r2SCAN run on WC-type ruthenium monoboride finished: field gradient Vzz (Ru) = -7.42 ×10²¹ V/m², field gradient's asymmetry (Ru) = 0.00, quadrupole coupling size (Ru) = 82.5 MHz, highest NQR line (Ru) = 24.8 MHz, field gradient Vzz (B) = -0.21 ×10²¹ V/m², field gradient's asymmetry (B) = 0.00
HSE06+SOC run on Sr₄PdO₆ in R3̄c, mobile electrons finished: Seebeck coefficient at 300 K (doping 1e+18 per cm³) = -732 μV/K, Seebeck coefficient at 300 K (doping 1e+19 per cm³) = -534 μV/K, Seebeck coefficient at 300 K (doping 1e+20 per cm³) = -338 μV/K, Seebeck coefficient at 300 K (doping 1e+21 per cm³) = -153 μV/K
r²SCAN+U run on ZrW₃O₈ in Pm3̄m finished: density = 10.29 g/cm³, energy above competing phases = 43 meV/atom
PBEsol run on Pb₄Ir₂Pt₂C₃N in Fmmm finished: lowest optical phonon at the zone centre (negative if imaginary) = -45.33 cm⁻¹
r2SCAN run on ZrRuSn in P6̄2m, 99Ru Mössbauer spectrum finished: mean isomer shift against Ru metal = -0.34 mm/s
the bands' velocities (r²SCAN, with PBEsol's spin-orbit correction) run on ScMg₃Au₂ in Pmc2₁ finished: plasma energy in r2SCAN, with any correction for spin-orbit coupling = 3.55 eV
r²SCAN+rVV10 run on Nb₃InBi₅ in P6/mmm finished: resistivity times mean free path along worst axis = 39.0 ×10⁻¹⁶ Ω m²
r2SCAN run on BaPt₅Si₂ in Immm finished: bulk modulus = 135 GPa
r2SCAN run on ZrTaCuP amorphous alloy (atomic ratio Zr:Ta:Cu:P = 51:19:10:20) (remark: a learned potential made the glass) finished: Kubo-Greenwood resistivity at 300 K = 191 μΩ cm
r²SCAN+rVV10 run on ordered Hg₀.₅Cd₀.₅Se in Pmn2₁ finished: calculated least direct gap = 0.15 eV, calculated band gap with spin-orbit coupling = 0.07 eV
r²SCAN with HSE06 band edges run on 15R-silicon carbide in R3m, Si_C, 3a site at (0, 0, 0.05) finished: zero phonon line (electron capture at charge +1) = 2.27 eV, relaxation energy (electron capture at charge +1) = 0.25 eV, mean phonon energy (electron capture at charge +1) = 90 meV, lower bound on the Huang Rhys factor (electron capture at charge +1) = 2.8, classical barrier to nonradiative capture (electron capture at charge +1) = 3.98 eV, emission peak if radiative (electron capture at charge +1) = 2.01 eV
r²SCAN+rVV10 run on Au(111) on NiSi(011) (MnP structure) finished: work of separation = 2.49 J/m², work of adhesion (at most twice the metal's surface energy) = 2.45 J/m², contact angle = 0 degrees, spacing = 1.86 Å
r2SCAN run on CaY₂Cu₂Al₇ in R3̄m finished: mean Bader charge (Ca) = 1.36 e, mean Bader charge (Y) = 1.40 e, mean Bader charge (Cu) = -1.73 e, mean Bader charge (Al) = -0.10 e
r²SCAN with hybrid band edges run on a-Zr₀.₆Lu₀.₄O₁.₅₄N₀.₁₇ on top of 4H-SiC (remark: a learned potential made the glass) finished: hole barrier = 1.602 eV
HSE06+SOC run on barium zinc oxysulfide in Cmcm, hole-type charge carriers finished: Seebeck coefficient at 900 K (doping 1e+18 per cm³) = 645 μV/K, Seebeck coefficient at 900 K (doping 1e+19 per cm³) = 448 μV/K, Seebeck coefficient at 900 K (doping 1e+20 per cm³) = 256 μV/K, Seebeck coefficient at 900 K (doping 1e+21 per cm³) = 113 μV/K
rev-vdW-DF2 run on alpha-selenium(IV) oxide, -1.2% [100] uniaxial strain finished: onset of strong absorption (10 per μm) = 3.756 eV, reflectance at 589 nm = 16.28 %, refractive index at 589 nm = 2.353, extinction coefficient at 589 nm = 0.000, refractive index at 193 nm = 1.504, extinction coefficient at 193 nm = 1.401 [experiment: unstrained SeO2 (P42/mbc): refractive index 1.76 (at 589 nm)]
r²SCAN+rVV10 run on NdSBr in P2₁/c finished: bulk modulus = 45 GPa
r2SCAN run on La₂Ir₂Ga in Immm, 193Ir Mössbauer spectrum finished: isomer shift against Ir metal (Ir) = 1.27 mm/s
r2SCAN run on ordered Mg₀.₆Zn₀.₄O in I4/mmm finished: lattice constant a = 2.991 Å, lattice constant c = 21.17 Å, density = 4.975 g/cm³, mean distance to the nearest neighbour = 2.098 Å, shortest distance from O to its first shell of neighbours = 2.081 Å, longest distance from O to its first shell of neighbours = 2.155 Å
r²SCAN with HSE06 band edges run on ordered Cd₀.₅Zn₀.₅GeP₂ in I4̄, V_P finished: transition level above valence band (+1/0) = 0.47 eV, transition level below conduction band (+1/0) = 1.38 eV, transition level above valence band (0/-1) = 0.75 eV, transition level below conduction band (0/-1) = 1.10 eV
an independent-particle absorption spectrum (r²SCAN, shifted to HSE06's gap) run on ordered Ga₀.₅Al₀.₅Sb in R3m finished: calculated height of the onset of absorption above the band gap = 0.08 eV, birefringence at 589 nm = 0.029, refractive index at 589 nm = 4.21
MACE-MPA-0 (machine-learned potential) run on TiNb₃C₃ in R3m (remark: doubtful: the cell is unstable against strain in DFT) finished: shear modulus (Hill average) = 48.91 GPa, Young's modulus (Hill average) = 135.9 GPa, elastic constant C11 = 432.0 GPa, elastic constant C12 = 159.2 GPa, elastic constant C13 = 109.4 GPa, elastic constant C33 = 275.9 GPa
r²SCAN+rVV10 run on Cs₃Tl₃CdBr₈ in R3̄m finished: electrons per atom (filled shells, Cs 5p) = 6.0, band centre from the valence band top (filled shells, Cs 5p) = -7.13 eV, electrons per atom (filled shells, Tl 6s) = 2.0, band centre from the valence band top (filled shells, Tl 6s) = -3.41 eV, electrons per atom (filled shells, Tl 6p) = 0.8, electrons per atom (filled shells, Cd 4d) = 10
PET-OMAD-S (machine-learned potential) run on Mg₂CdTeSe₂ in P2₁ finished: transverse speed of sound in a polycrystal = 1.720 km/s, elastic Debye temperature = 187.9 K